Simulation summary

BaGa$_4$Sr$_2$ (Immm, #71), (011) surface plane, outermost layer Ba, subsurface Sr
functional: r²SCAN
work function: 2.24 eV

Se$_2$Ta, freestanding sheet, two layers, parallel, Se over a deeper Se
functional: rVV10
work function: 4.84 eV

Ge$_3$SiTi$_4$ (P2$_1$/m, #11), (014) surface plane, outermost layer Ge3SiTi4, subsurface Ge3SiTi4
functional: r²SCAN
work function: 4.37 eV

CuHf$_2$Si$_4$ (Cmcm, #63), (110) surface plane, outermost layer Hf, subsurface Si, Si and Cu
functional: r²SCAN
work function: 3.91 eV

ZnZr (Pm-3m, #221), (211) surface plane
functional: r2SCAN+rVV10
work function: 3.85 eV

CLaN$_2$Zr$_2$ (P-3m1, #164), (0001) surface plane
functional: r²SCAN
work function: 2.86 eV

AgCu$_2$PSe$_4$ (I-42m, #121), (110) surface plane, outermost layer AgPSe$_2$, subsurface Se
functional: r²SCAN
work function: 5.57 eV

AlRh$_2$Ti (I4/mmm, #139), (101) surface plane, outermost layer a half layer of Ti, subsurface Rh
functional: r²SCAN
work function: 3.25 eV

BaIn$_5$Rh$_2$ (Immm, #71), (011) surface plane, outermost layer a half layer of Ba, subsurface In
functional: r²SCAN
work function: 2.79 eV

C$_4$OZr$_5$ (R-3m, #166), (10-11) surface plane, outermost layer a half layer of C, subsurface Zr, C, Zr, C, Zr and C
functional: r²SCAN
work function: 3.93 eV

chalcopyrite CuS$_2$Tl, (101) surface plane, outermost layer a half layer of S, subsurface Cu
functional: r²SCAN
work function: 5.62 eV

Al$_2$Cu$_3$Sc (P6$_3$/mmc, #194), (11-20) surface plane
functional: r²SCAN
work function: 4.33 eV

PRuTi (P-62m, #189), (11-21) surface plane, outermost layer 2 P, subsurface 2 Ti
functional: r²SCAN
work function: 4.23 eV

Pt$_4$Zr$_3$ (R-3, #148), (11-20) surface plane, outermost layer a half layer of Pt, subsurface Zr
functional: r²SCAN
work function: 4.09 eV

Ni$_3$Zn$_2$Zr (P-3m1, #164), (10-10) surface plane, 10.8 Å film
functional: HSEsol
work function: 4.14 eV

AlZnZr$_2$ (Amm2, #38), (010) surface plane, 6.7 Å film
functional: BEEF-vdW
work function: 3.59 eV

Ti2AlN (R3m), (0001) surface, ending in Ti over N
functional: r²SCAN
work function: 4.78 eV

Ag$_3$Cu, (0001)-oriented slab, about 9 Å thick, with Au for the outermost Ag
functional: TM
remark: doubtful
work function: 4.87 eV

Pd$_3$Zn$_2$ (Cmmm, #65), (511) surface plane
functional: r²SCAN
work function: 4.75 eV

NdSbSc (I4/mmm, #139), (103) surface plane, outermost layer a half layer of Sc, subsurface Sb
functional: r2SCAN+rVV10
work function: 3.56 eV

HfMoSi (Pnma, #62), (110) surface plane
functional: r²SCAN
work function: 3.94 eV

Fe$_8$Ga$_2$Sn (C2/m, #12), (112) surface plane
functional: r²SCAN
work function: 4.59 eV

ZrCoGe (Pnma), (101) surface
functional: r²SCAN
work function: 3.54 eV

Ir$_3$MgSi$_7$ (R-3c, #167), (0001) surface plane, outermost layer 3 Si, subsurface Ir$_3$Si
functional: r²SCAN
work function: 4.74 eV

Pd$_3$SiY$_4$ (Pmm2, #25), (010) surface plane, outermost layer Y$_2$Pd$_2$, subsurface Y$_2$PdSi
functional: r²SCAN
work function: 3.38 eV

CaCo2Si2 (I4/mmm), (101) surface, ending in half a plane of Ca over Co
functional: r²SCAN
work function: 2.83 eV

Al$_2$As$_4$Eu$_3$ (C2/c, #15), (001) surface plane, outermost layer Al, subsurface As
functional: r2SCAN+rVV10
work function: 4.17 eV

MoNZr (P4/nmm, #129), (100) surface plane, 8.0 Å film
functional: r²SCAN
work function: 3.26 eV

Ti3TaN (Pm-3m), (100) surface, ending in TiTa over Ti2N
functional: r²SCAN
work function: 4.34 eV

Ir$_6$TaW (P-6m2, #187), (10-11) surface plane, outermost layer 2 Ir, subsurface TaIr
functional: r²SCAN
work function: 4.77 eV

η2-AlCu (C2/m, #12), (10-1) surface plane
functional: r²SCAN
work function: 4.41 eV

Sc$_5$Se$_4$Si (I4/m, #87), (100) surface plane, outermost layer a half layer of ScSe, subsurface Se
functional: r²SCAN
work function: 2.95 eV